crystal  symmetry  case  functional  remark  result
(011) orthorhombic Sr2ZnF6 surface  No. 64  terminated by a half layer of Sr, with 3 F, a half layer of Sr, ZnF4 (out of Zn2F6) and 2 Sr beneath, from the bulk band edges  HSE06 hybrid DFT  -  surface electron affinity (EA) -0.55 eV
rhombohedral SrAsH  No. 160  -  r²SCAN+SOC  -  valence-band spin-splitting energy 0.00 meV; energy separation of the spin-split conduction bands 0.00 meV; coefficient α of the linear-in-k spin splitting in the conduction band 0.17 eV Å
LaPd4ZnAl2  R-3m  -  r2SCAN meta-GGA  -  shortest Pd–Zn distance 2.52 Å; shortest Pd–Al distance 2.57 Å; shortest La–Pd distance 3.13 Å
M-type terbium tantalate  -  -  r2SCAN meta-GGA  -  energy offset between the first and second valence bands 0.19 eV
rhombohedral Mg3AlGaSe6  No. 160  -  r²SCAN+D3(BJ)  -  lowest zone-center optical phonon frequency (negative if imaginary) 23.69 cm^-1
rhombohedral NaFeS3  No. 148  -  DFT (PBEsol)  -  lowest zone-center optical phonon frequency (negative if imaginary) 56.43 cm^-1
AuIn4S3  Pmmn  -  r²SCAN+rVV10  -  shortest In–S distance 2.55 Å; shortest Au–In distance 2.65 Å
monoclinic sodium ditellurite  No. 15  point defect Sb_Te, site 8f at 0.19 0.41 0.45, in the growth that favours it most  r²SCAN with HSE06 band edges  -  formation energy with the Fermi level at midgap 1.11 eV
monoclinic Ti2Te2O5F5  No. 11  -  HSE06 hybrid DFT  -  computed lowest direct bandgap 2.07 eV; computed fundamental gap including spin–orbit effects 1.95 eV
tetragonal PdAgAl2  No. 123  -  r2SCAN meta-GGA  -  EFG tensor eigenvalue Vzz for Pd 1.22 ×10²¹ V/m²; ηQ(Pd) 0.00; modulus of the palladium nuclear quadrupole coupling e²Qq/h 19.5 MHz; position of the highest-frequency peak in the palladium NQR spectrum 5.86 MHz; EFG tensor eigenvalue Vzz for Ag -0.72 ×10²¹ V/m²; ηQ(Ag) 0.00
tetragonal Cd3InGa8  No. 115  -  r2SCAN meta-GGA  doubtful: the cell and its end members may not have kept one structure  energy of mixing ΔE_mix (reference states: InGa2 and CdGa2, both in space group Fd-3m) -8.979 meV per atom
orthorhombic BaCaAuN  No. 63  -  r²SCAN+SOC  -  valence-band spin-splitting energy 0.00 meV; VB spin-splitting coefficient α 0.00 eV Å; energy separation of the spin-split conduction bands 0.00 meV; coefficient α of the linear-in-k spin splitting in the conduction band 0.00 eV Å